Calculated properties

Formula; Space group; Theory; Remark; Result
yttrium(III) oxide; R-3c; r2SCAN meta-GGA; -; magnetic moment 0.00 μB/formula unit
low-temperature monoclinic barium bismuth oxide; P2_1/c; r2SCAN meta-GGA; -; total magnetic moment 0.00 μB/formula unit
U2Co3Ge; P63/mmc; DFT (PBEsol); other calculations of this phase find no net moment; total spin moment 0.52 μB per formula unit
CrTi4N5; I4/mmm; HSE06 hybrid DFT; not the ground state; magnetic moment per formula unit 2.31 μB
FeMnTe2; P-3m1; DFT (PBEsol); another spin order may be lower; net magnetic moment 4.77 μB per formula unit
VFePt6; P4/mmm; r2SCAN meta-GGA; -; net moment per formula unit 6.2 μB
O'3-NaNiO2; C2/m; r2SCAN meta-GGA; other calculations of this phase find no net moment; net moment per formula unit 1.0 μB
Hg2GeSiAs4; I-4; r2SCAN meta-GGA; -; magnetic moment per formula unit 0.00 μB